When ZrRuB [P-62m] is calculated with r2SCAN, the bulk modulus B is 236 GPa.
We ran PET-MAD-S 1.6 (machine-learned potential) on RuIrPtCu [P3m1] and found that its bulk modulus B is 236 GPa.